Calculated properties

crystal & space group & system & method & remark & highest zone-center phonon frequency [cm-1] \\
\hline
trigonal MoRuIrO$_{6}$ & P3m1, #156 & +0.5% biaxial strain in the (0001) plane & r²SCAN & without LO-TO splitting & 620 \\
monoclinic CaO$_{2}$ & C2/c, #15 & - & r2SCAN+D3(BJ)-ATM & without LO-TO splitting & 897 \\
monoclinic InGaB$_{2}$P$_{3}$Sb & Cm, #8 & on the lattice of InGaB2As3Sb & MACE-MPA-0 (machine-learned potential) & without LO-TO splitting & 449 \\
rhombohedral CdTlP$_{3}$O$_{6}$ & R3, #146 & - & GGA-PBEsol & without LO-TO splitting & 1058 \\
orthorhombic Ca$_{3}$Cu$_{2}$O$_{5}$ & Immm, #71 & - & PBEsol+U & without LO-TO splitting & 637 \\
monoclinic Ga$_{2}$AlPTe$_{3}$ & Cm, #8 & - & MACE-MPA-0 (machine-learned potential) & without LO-TO splitting & 350 \\
orthorhombic Ba$_{2}$InAlO$_{5}$ & Imma, #74 & - & r²SCAN & without LO-TO splitting & 818 \\
trigonal Ca$_{2}$MnI$_{6}$ & P$\bar{3}$1m, #162 & - & r2SCAN+rVV10 & without LO-TO splitting & 201 \\
tetragonal Sr$_{4}$Ti$_{3}$O$_{10}$ & I4/mmm, #139 & +1.6% biaxial strain in the (110) plane, other dimensions held & r²SCAN & without LO-TO splitting & 694 \\
tetragonal CuGa$_{3}$As$_{2}$Te$_{2}$ & P$\bar{4}$m2, #115 & +0.5% biaxial strain in the (110) plane & GGA-PBEsol & without LO-TO splitting & 252 \\
triclinic Ba(PF$_{6}$)$_{2}$ & P1, #1 & - & r2SCAN+rVV10 & without LO-TO splitting & 948 \\
orthorhombic RuGa$_{2}$ & Fddd, #70 & at 4.5 GPa & rev-vdW-DF2 & without LO-TO splitting & 301 \\